Calculated properties

r²SCAN+rVV10 gives BaSrPdGa (R3m) a unscreened plasma energy of free electrons of 3.30 eV, a least unscreened plasma energy over polarisations of 2.78 eV, a lowest plasmon of 6.38 eV, a plasmonic quality −ε1/ε2 at 633 nm of 0.77, a sunlight absorbed by an opaque piece of 40 % and a daylight through a 10 nm film of 51 %.

DFT (r2SCAN) gives Ti₃TaGa₂C₂ (P3m1) a unscreened plasma energy of free electrons of 3.18 eV, a least unscreened plasma energy over polarisations of 2.54 eV, a lowest plasmon of 17.20 eV, a sunlight absorbed by an opaque piece of 48 %, a daylight through a 10 nm film of 24 % and a width of hyperbolic range of 0.00 eV.

DFT (r2SCAN) predicts that Sc₄PS₃ (Cmmm) has a unscreened plasma energy of free electrons of 4.90 eV, a least unscreened plasma energy over polarisations of 4.49 eV, a lowest plasmon of 2.15 eV, a width of clear window above plasmon of 0.00 eV, a plasmonic quality −ε1/ε2 at 633 nm of 0.85 and a sunlight absorbed by an opaque piece of 42 %.

DFT (r2SCAN) predicts that CaMg₅Ag₆ (Immm) has a unscreened plasma energy of free electrons of 6.30 eV, a least unscreened plasma energy over polarisations of 5.83 eV, a lowest plasmon of 8.35 eV, a plasmonic quality −ε1/ε2 at 633 nm of 2.3, a sunlight absorbed by an opaque piece of 15 % and a daylight through a 10 nm film of 33 %.

DFT (r2SCAN) predicts that Y₄Ru₇Ge₆ (Im-3m) has a unscreened plasma energy of free electrons of 2.39 eV, a lowest plasmon of 17.72 eV, a sunlight absorbed by an opaque piece of 45 %, a daylight through a 10 nm film of 22 % and a mean interband ε2 from 800 to 2500 nm of 32.

DFT (r2SCAN) predicts that Cu₂Al (P-3m1) has a unscreened plasma energy of free electrons of 8.13 eV, a least unscreened plasma energy over polarisations of 7.52 eV, a lowest plasmon of 15.98 eV, a plasmonic quality −ε1/ε2 at 633 nm of 0.01, a sunlight absorbed by an opaque piece of 29 % and a daylight through a 10 nm film of 29 %.

DFT (r2SCAN) predicts that YAgAu₂ (Pmmn) has a unscreened plasma energy of free electrons of 5.13 eV, a least unscreened plasma energy over polarisations of 4.62 eV, a lowest plasmon of 11.25 eV, a plasmonic quality −ε1/ε2 at 633 nm of 0.99, a sunlight absorbed by an opaque piece of 32 % and a daylight through a 10 nm film of 37 %.

DFT (r2SCAN) predicts that ordered In₀.₅Ga₁.₅Sn (Cmmm) has a unscreened plasma energy of free electrons of 10.16 eV, a least unscreened plasma energy over polarisations of 9.98 eV, a lowest plasmon of 13.00 eV, a plasmonic quality −ε1/ε2 at 633 nm of 2.0, a sunlight absorbed by an opaque piece of 10 % and a daylight through a 10 nm film of 10 %.